First-principles data

Calculations on Pt2CoTi (P4/mmm) with DFT (r2SCAN) yield a reflectance at 450 nm of 63 %, a reflectance at 550 nm of 62 %, a reflectance at 633 nm of 63 % and a reflectance at 650 nm of 63 %. With DFT (r2SCAN), we obtain for TcCeSi (Pnma) a (ρλ)_max (worst transport axis) of 32.7 ×10⁻¹⁶ Ω m². With DFT (r2SCAN), we obtain for BaLaBS4 (P21/m) (at 300 K) an a-axis lattice thermal conductivity of 0.76 W m-1 K-1, a κ_L,b of 1.0 W m-1 K-1 and a lattice thermal conductivity along [001] of 1.1 W m-1 K-1. Calculations on WFeB4 (P-6m2) with DFT (r2SCAN) yield a reflectance at 450 nm of 47 %, a reflectance at 550 nm of 47 %, a reflectance at 633 nm of 50 % and a reflectance at 650 nm of 50 %. Calculations on C18H30Ni2O24Zn (C2) with hybrid DFT (HSE06) yield a max. abs. magnetic moment per Ni atom (within atomic spheres) of 1.74 μ_B. Calculations on C18H12Br2N2Pd (P-1) with r²SCAN+rVV10 yield a N 2p PDOS per atom integrated over occupied states of 3.5, an occupied N 2p band centre relative to the VBM of -5.37 eV, a H 1s PDOS per atom integrated over occupied states of 0.7, an occupied H 1s band centre relative to the VBM of -5.98 eV, a Pd 4d PDOS per atom integrated over occupied states of 8.8 and an occupied Pd 4d band centre relative to the VBM of -1.72 eV. With hybrid DFT (HSE06), we obtain for Os3Ba2KO12 (R-3m) a calculated spin-resolved band gap (one channel) of 1.63 eV. With hybrid DFT (HSE06), we obtain for TiV2Ru (F-43m) (at 9 GPa) a calculated band gap of 0.0 eV. Calculations on Y5Co2Cu (I4/mcm) with DFT (r2SCAN) yield a largest spin magnetic moment in an atom-centered sphere of 1.25 μ_B and an energy of the lowest competing magnetic order relative to the lowest altermagnetic order of -32 meV per magnetic atom. Calculations on Ga3V4Ti2C3 (C2/c) with DFT (r2SCAN) yield a cell volume per atom of 12 Å³/atom. Calculations on the ZnAu5Sr (100) surface (I-4m2) (film thickness 10.7 Å) with r²SCAN-L (remark: doubtful: it includes the strain energy of another functional's geometry) yield an E_surf of 0.8 J/m2. With DFT (r2SCAN), we obtain for the 193Ir Mössbauer spectrum of TiIrGe (Pnma) an iridium isomer shift referenced to metallic iridium of -0.09 mm/s.